Computed values

According to PBEsol+DMFT, NiFeZr4Sb2 [Pm] has an electronic heat capacity coefficient γ of 17.608 mJ/(mol K²).
At the PBEsol+DMFT level, the (11-20) surface of VPdS2 [P-6m2] (6.1 Å film) shows an electronic heat capacity coefficient γ of 9.184 mJ/(mol K²).
According to PBEsol+DMFT, a (10-10)-oriented surface of Bi2NiAu [P-3m1] (3.8 Å thick layer) has an electronic heat capacity coefficient γ of 3.040 mJ/(mol K²).
According to PBEsol+DMFT, CsCl-type rhodium aluminide (RhAl) has an electronic heat capacity coefficient γ of 1.178 mJ/(mol K²).
According to PBEsol+DMFT, a slab cut parallel to the (10-10) plane of Al3NiTi2 (thickness t ≈ 9 Å (ordered-cell indices), Si substitution at the outermost Al sites) has an electronic heat capacity coefficient γ of 20.688 mJ/(mol K²).
At the PBEsol+DMFT level, NiIrCr [P21/m] shows an electronic heat capacity coefficient γ of 7.296 mJ/(mol K²).
According to PBEsol+DMFT, GaV [Cmcm] has an electronic heat capacity coefficient γ of 3.786 mJ/(mol K²).
At the PBEsol+DMFT level, a (100)-oriented surface of NiCaO3 [I4/mcm] (10.1 Å thick layer) shows an electronic heat capacity coefficient γ of 2.215 mJ/(mol K²).
According to PBEsol+DMFT, Al2Cu8Pt3Co [Pm] has an electronic heat capacity coefficient γ of 38.82 mJ/(mol K²).
At the PBEsol+DMFT level, Zr2WNbS8 [P3m1] shows an electronic heat capacity coefficient γ of 8.06 mJ/(mol K²).
According to PBEsol+DMFT, Al8IrTiHf [I4/mmm] has an electronic heat capacity coefficient γ of 12.17 mJ/(mol K²).
At the PBEsol+DMFT level, NbAgCo3Ni [R3m] (+1.5% biaxial strain in the (0001) plane) shows an electronic heat capacity coefficient γ of 42.438 mJ/(mol K²).
At the PBEsol+DMFT level, BiNb2S6 [C2/m] shows an electronic heat capacity coefficient γ of 2.970 mJ/(mol K²).
According to PBEsol+DMFT, Mo3NbSe7Te [P3m1] (-2% isotropic strain within the (0001) plane) has an electronic heat capacity coefficient γ of 8.69 mJ/(mol K²).
According to PBEsol+DMFT, InNbTaC [P-6m2] has an electronic heat capacity coefficient γ of 3.980 mJ/(mol K²).
At the PBEsol+DMFT level, a slab cut parallel to the (110) plane of VTi3 (~11 Å thick) shows an electronic heat capacity coefficient γ of 17.672 mJ/(mol K²).
According to PBEsol+DMFT, Al5CoCu4 [P4/mmm] has an electronic heat capacity coefficient γ of 10.63 mJ/(mol K²).
At the PBEsol+DMFT level, anti-rutile dititanium nitride (Ti2N) shows an electronic heat capacity coefficient γ of 4.392 mJ/(mol K²).
According to PBEsol+DMFT, RhLaBN [P4/nmm] has an electronic heat capacity coefficient γ of 2.140 mJ/(mol K²).
At the PBEsol+DMFT level, layered LiMoO2 [R-3m] (at 4 GPa) shows an electronic heat capacity coefficient γ of 2.468 mJ/(mol K²).
At the PBEsol+DMFT level, Pt2VSSe5 [P3m1] shows an electronic heat capacity coefficient γ of 44.424 mJ/(mol K²).
According to PBEsol+DMFT, Zn2Ni2La4BC [I4/mmm] has an electronic heat capacity coefficient γ of 16.57 mJ/(mol K²).
At the PBEsol+DMFT level, TiHoGe [P4/nmm] shows an electronic heat capacity coefficient γ of 7.527 mJ/(mol K²).
At the PBEsol+DMFT level, AlSn2Ni2 [P-3m1] shows an electronic heat capacity coefficient γ of 6.865 mJ/(mol K²).